{"compound": "Cd₃BeTe₄", "space_group": "I4̄2m", "method": "r2SCAN+rVV10", "Cv(50 K) [J/(mol K)]": 92.0, "Cv(100 K) [J/(mol K)]": 144.8, "Cv(200 K) [J/(mol K)]": 177.6, "Cv(298 K) [J/(mol K)]": 188.8, "Cv(600 K) [J/(mol K)]": 196.8, "Cv(1000 K) [J/(mol K)]": 198.4}
{"compound": "MgAgAs-type ScAuSn", "method": "r2SCAN meta-GGA", "Cv(50 K) [J/(mol K)]": 25.8, "Cv(100 K) [J/(mol K)]": 51.9, "Cv(200 K) [J/(mol K)]": 67.5, "Cv(298 K) [J/(mol K)]": 71.4, "Cv(600 K) [J/(mol K)]": 73.8, "Cv(1000 K) [J/(mol K)]": 74.4}
{"compound": "Hg3CdS4", "space_group": "I-42m", "method": "r2SCAN+rVV10", "Cv(50 K) [J/(mol K)]": 84.8, "Cv(100 K) [J/(mol K)]": 129.6, "Cv(200 K) [J/(mol K)]": 173.6, "Cv(298 K) [J/(mol K)]": 187.2, "Cv(600 K) [J/(mol K)]": 196.0, "Cv(1000 K) [J/(mol K)]": 198.4}
{"compound": "Hg₃Te₂Cl₂", "space_group": "I2₁3", "method": "r2SCAN+rVV10", "Cv(50 K) [J/(mol K)]": 103.6, "Cv(100 K) [J/(mol K)]": 147.0, "Cv(200 K) [J/(mol K)]": 166.6, "Cv(298 K) [J/(mol K)]": 170.8, "Cv(600 K) [J/(mol K)]": 173.6, "Cv(1000 K) [J/(mol K)]": 174.3}
{"compound": "Ca₆MnN₅", "space_group": "P6₃/mcm", "method": "r2SCAN meta-GGA", "Cv(50 K) [J/(mol K)]": 34, "Cv(100 K) [J/(mol K)]": 115, "Cv(200 K) [J/(mol K)]": 209, "Cv(298 K) [J/(mol K)]": 248, "Cv(600 K) [J/(mol K)]": 284, "Cv(1000 K) [J/(mol K)]": 294}
{"compound": "TmRuSi", "space_group": "Pnma", "method": "r2SCAN meta-GGA", "Cv(50 K) [J/(mol K)]": 20.7, "Cv(100 K) [J/(mol K)]": 44.1, "Cv(200 K) [J/(mol K)]": 63.0, "Cv(298 K) [J/(mol K)]": 69.0, "Cv(600 K) [J/(mol K)]": 73.2, "Cv(1000 K) [J/(mol K)]": 74.4}
{"compound": "GeO2", "space_group": "I-4m2", "method": "r2SCAN meta-GGA", "Cv(50 K) [J/(mol K)]": 10.2, "Cv(100 K) [J/(mol K)]": 23.4, "Cv(200 K) [J/(mol K)]": 41.1, "Cv(298 K) [J/(mol K)]": 52.2, "Cv(600 K) [J/(mol K)]": 66.6, "Cv(1000 K) [J/(mol K)]": 71.4, "experiment": "GeO2 (phase not stated): heat capacity = 52.1 J/(mol K) (298 K)"}
{"compound": "BaV₆O₁₁", "space_group": "Cmcm", "method": "r2SCAN+U", "Cv(50 K) [J/(mol K)]": 34, "Cv(100 K) [J/(mol K)]": 117, "Cv(200 K) [J/(mol K)]": 266, "Cv(298 K) [J/(mol K)]": 344, "Cv(600 K) [J/(mol K)]": 418, "Cv(1000 K) [J/(mol K)]": 437}